Calculated properties

Q: What does DFT-PBEsol give for InAl4NAs4 in Imm2, orthorhombic?
A: The conventional cell volume (Z = 2) is 407.4 Å³.

Task: estimate the DFT-HSE06 result for Mg5HgSSe5 in R3.
Answer: conventional cell volume (hexagonal axes, Z = 3) 940.1 Å³ and volume per atom 26.11 Å³

Task: estimate the DFT-r2SCAN result for Cu4HfTe4 in P-43m, cubic.
Answer: conventional cell volume 222.3 Å³ and number of atoms in the cell 9

Task: estimate the DFT-PBEsol result for Ag7Mg in Fmmm.
Answer: conventional cell volume 537.5 Å³ and number of formula units Z 4

Task: estimate the DFT (LDA) result for Ni4InGa in P-6m2.
Answer: conventional cell volume (6 atoms) 72.09 Å³ and volume per atom 12.02 Å³

Q: What does DFT-r2SCAN give for Zn5S2Te3 in Imm2?
A: The conventional cell volume is 493.5 Å³, the number of atoms in the cell is 20 and the volume per atom is 24.67 Å³.

Task: estimate the DFT (LDA) result for LaPtNiSn in R3m, rhombohedral.
Answer: conventional cell volume (hexagonal axes, Z = 3) 244.6 Å³

Q: What does SevenNet-0 (machine-learned potential) give for Ba4ZnCdSn2 in R-3m?
A: The conventional cell volume (hexagonal axes) is 911.7 Å³ and the number of atoms in the cell is 24.

Q: What does GFN1-xTB (tight binding) give for CSi11 in P3m1?
A: The conventional cell volume is 241.6 Å³ and the number of formula units Z is 1.

Task: estimate the DFT-r2SCAN result for PbCl2-type BaBrCl.
Answer: conventional cell volume (Z = 4) 379.2 Å³

Q: What does revTPSS give for L12 Ni3Fe in Pm-3m?
A: The conventional cell volume (Z = 1) is 42.44 Å³.

Q: What does GFN1-xTB (tight binding) give for GeSi3 in P3m1, trigonal?
A: The conventional cell volume (4 atoms) is 90.24 Å³ and the volume per atom is 22.56 Å³.

Task: estimate the DFT-r2SCAN result for Ac3Cu2Ge4 in C2/m, monoclinic.
Answer: conventional cell volume (18 atoms) 439.4 Å³ and volume per atom 24.41 Å³

Task: estimate the DFT-PBEsol result for TaRuIrRh in Pmmm, orthorhombic.
Answer: conventional cell volume (4 atoms) 57.50 Å³

Task: estimate the DFT-PBEsol result for L12 Fe3Al in Pm-3m, cubic.
Answer: conventional cell volume 46.64 Å³ and number of formula units Z 1

Q: What does optB88-vdW give for Sn2Te in P2_1/m, monoclinic?
A: The conventional cell volume is 231.2 Å³, the number of formula units Z is 2 and the volume per atom is 38.53 Å³.

Task: estimate the B3LYP result for La7LuAg8O16 in R-3m, rhombohedral.
Answer: conventional cell volume (hexagonal axes, Z = 3) 1882 Å³

Task: estimate the DFT-r2SCAN result for In2O3 in C2/m, monoclinic.
Answer: conventional cell volume (20 atoms) 263.9 Å³ and volume per atom 13.20 Å³

Task: estimate the HSE06+D3(BJ) result for Ge3S5Se in Cm, monoclinic.
Answer: conventional cell volume (18 atoms) 346.1 Å³ and volume per atom 19.23 Å³

Q: What does DFT-HSE06 give for Zn2SnO4 in R-3, rhombohedral?
A: The conventional cell volume (hexagonal axes) is 1647 Å³ and the number of atoms in the cell is 126.

Q: What does revPBE give for Rb2Zn3(SeO3)4 in P2_1/c, monoclinic?
A: The conventional cell volume is 1729 Å³ and the number of formula units Z is 4.

Q: What does DFT (LDA) give for Sc2AlGa in Fm-3m, cubic?
A: The conventional cell volume is 284.5 Å³ and the number of formula units Z is 4.

Task: estimate the rev-vdW-DF2 result for h-BN.
Answer: conventional cell volume 35.72 Å³, number of atoms in the cell 4 and volume per atom 8.930 Å³

Task: estimate the DFT-PBE result for matlockite-type BaFCl in P4/nmm, tetragonal.
Answer: conventional cell volume (Z = 2) 145.0 Å³

Q: What does DFT-PBEsol give for Mn3In2Al in P2/m, monoclinic?
A: The conventional cell volume (Z = 1) is 90.79 Å³ and the volume per atom is 15.13 Å³.

Q: What does Tersoff (force field) give for Si7C3 in Imm2, orthorhombic (remark: doubtful: it relaxed to a cell whose proportions differ from the given one's by over 8%)?
A: The conventional cell volume (20 atoms) is 274.9 Å³.

Q: What does PET-MAD-S 1.6 (machine-learned potential) give for Ba2Hf2P3Cl3 in P-6m2, hexagonal?
A: The conventional cell volume (Z = 1) is 256.8 Å³.

Q: What does DFT-PBEsol give for wurtzite InSb in P63mc?
A: The conventional cell volume is 138.5 Å³ and the number of formula units Z is 2.

Q: What does DFT-PBEsol give for TiAl5TaFe2 in Cm, monoclinic?
A: The conventional cell volume is 256.7 Å³ and the number of formula units Z is 2.

Task: estimate the DFT-HSE06 result for Be2SeS in P3m1, trigonal.
Answer: conventional cell volume 188.2 Å³ and number of formula units Z 3

Task: estimate the DFT-PBEsol result for LaZr8 in I4/mmm, tetragonal.
Answer: conventional cell volume (Z = 2) 415.8 Å³

Task: estimate the DFT-r2SCAN result for Hf3ZrS8 in Pmmm, orthorhombic.
Answer: conventional cell volume (12 atoms) 239.5 Å³ and volume per atom 19.96 Å³